Calculated properties

At the r2SCAN+U shifted to the HSE06 gap level, triclinic LiFeAsO7C [P1] shows a calculated E_onset − Eg of 0.04 eV, a direct optical absorption onset E_onset at 10 μm⁻¹ of 2.14 eV and a limiting efficiency of a 0.5-micrometre-thick solar cell based on the direct absorption spectrum of 29.0 %.
At the r2SCAN level, the Pt2Ga3/β-Ga2O3(100) metal-semiconductor junction shows an areal energy density of the interface of 1.19 J/m2.
According to r2SCAN, cubic Zn6Mo [Fm-3m] has a scattering efficiency of the strongest Raman line of 0 ×10⁻⁹ per cm per sr and a total Raman scattering efficiency S of 0 ×10⁻⁹ per cm per sr.
According to HSE06, orthorhombic CrPoCl [Pmmn] has a calculated Eg of 0.00 eV.
At the r2SCAN+rVV10 level, Im-3m K(111)/P6_3/mmc BN(0001) shows a d_min (film–substrate) of 3.40 Å and an interfacial dipole shift of 0.665 eV.
At the r2SCAN level, tetragonal Zn4LaSr3 [P4/mmm] shows a free-carrier plasma energy without interband screening of 3.79 eV, a minimum unscreened plasma energy over polarizations of 2.63 eV, a lowest plasmon frequency of 9.74 eV, a −Re(ε)/Im(ε) at a wavelength of 633 nm of 0.50, an opaque-surface solar absorptance α_sol of 34 % and a visible transmittance T_vis at a film thickness of 10 nm of 34 %.
According to HSE06, a substitutional Na impurity at the Sn site (Na_Sn) in rutile SnO2 [P4_2/mnm] has an acceptor ionization energy (0/-1) of 1.26 eV, an E_CBM - E(0/-1) of 1.58 eV, an E(-1/-2) - E_VBM of 1.59 eV, an E_CBM - E(-1/-2) of 1.25 eV, an E(-2/-3) - E_VBM of 1.73 eV and an E_CBM - E(-2/-3) of 1.11 eV.
At the r2SCAN+U level, orthorhombic NiSeO3 [Pnma] shows an E_form of -1.07 eV atom⁻¹. In experiments on NiSeO3 (phase not stated), the formation enthalpy is -135.6 kcal/mol (298 K).
According to r2SCAN, ScHfCoSi2 [C2/m] has a G of 101 GPa, a Young modulus of 247 GPa, a Poisson's ratio ν of 0.22, a calculated density of 7.21 g/cc, a bulk modulus under hydrostatic loading of 149 GPa and a universal elastic anisotropy (AU) of 0.07.
At the r2SCAN level, a (001) slab of orthorhombic AlFe2Y [Pmma] shows an E_surf of 1.09 J/m2.
At the r2SCAN level, orthorhombic Cu6MgSc5 [Immm] shows a G of 41.0 GPa, a Young modulus of 107 GPa, a Poisson's ratio ν of 0.30, a calculated density of 5.22 g/cc, a bulk modulus under hydrostatic loading of 89.5 GPa and a universal elastic anisotropy (AU) of 0.25.
At the r2SCAN+rVV10 level, a-Se60S33As7 (remark: a learned potential made the glass) shows a mass density (ρ) of 3.48 g/cc.